XeF2 (P63/mmc); HSE06+D3; net moment per formula unit 0.00 μB